Calculated properties

With r²SCAN+U, we obtain for Li$_{5}$Ni$_{8}$Al$_{5}$O$_{18}$ (space group #12) a volume of the conventional unit cell (72 atoms) of 620.6 Å³.
With DFT (r2SCAN), we obtain for Al$_{2}$InP$_{3}$ (space group #182) a volume of the conventional unit cell (12 atoms) of 214.0 Å³.
With optB86b-vdW, we obtain for LaAl (space group #63) a volume of the conventional unit cell of 415.7 Å³ and a number of formula units Z of 8.
With hybrid DFT (HSE06), we obtain for Al(CO3)(OH) (space group Cc) a volume of the conventional unit cell (Z = 4) of 309.1 Å³.
Calculations on hcp Ta (space group #194) with MS2 yield a volume of the conventional unit cell of 36.15 Å³ and a number of atoms in the cell of 2.
Calculations on Hf$_{2}$NbSe$_{2}$Te$_{4}$ (space group #156) with r²SCAN+rVV10 yield a volume of the conventional unit cell of 248.1 Å³, a number of atoms in the cell of 9 and a volume per atom of 27.57 Å³.
With PET-MAD-S 1.6 (machine-learned potential), we obtain for LaRu$_{3}$Si$_{2}$ (space group #191) a volume of the conventional unit cell (Z = 1) of 100.0 Å³ and a volume per atom of 16.67 Å³.
With DFT (PBEsol), we obtain for Cs$_{2}$AsF$_{5}$ (space group #107) a volume of the conventional unit cell (Z = 2) of 357.0 Å³.
Calculations on Rb$_{3}$AuCl$_{2}$ (space group #139) with PET-OMat-S (machine-learned potential) yield a volume of the conventional unit cell (Z = 2) of 480.8 Å³.
Calculations on Ba3PdNb2O9 (space group P-3m1) with DFT (r2SCAN) yield a volume of the conventional unit cell (15 atoms) of 213.0 Å³.
Calculations on Al$_{2}$SiCN$_{2}$ (space group #156) with DFT (r2SCAN) yield a volume of the conventional unit cell of 124.8 Å³, a number of atoms in the cell of 12 and a volume per atom of 10.40 Å³.
With EAM (force field), we obtain for W$_{4}$CoAl$_{7}$ (space group #44) (remark: doubtful: it relaxed to a cell whose proportions differ from the given one's by over 8%) a volume of the conventional unit cell (Z = 2) of 398.6 Å³.
Calculations on Mg3Zr (space group P4/mmm) with r²SCAN-L yield a volume of the conventional unit cell of 86.72 Å³ and a number of atoms in the cell of 4.
With rev-vdW-DF2, we obtain for Ge$_{3}$Sn$_{2}$S$_{3}$Se$_{7}$ (space group #156) a volume of the conventional unit cell (15 atoms) of 348.6 Å³.
Calculations on NaCuSb (space group #194) with DFT (r2SCAN) yield a volume of the conventional unit cell of 144.4 Å³ and a number of atoms in the cell of 6.
Calculations on Zr$_{2}$Ti$_{2}$NbN$_{5}$ (space group #12) with DFT (PBE) yield a volume of the conventional unit cell of 218.0 Å³ and a number of atoms in the cell of 20.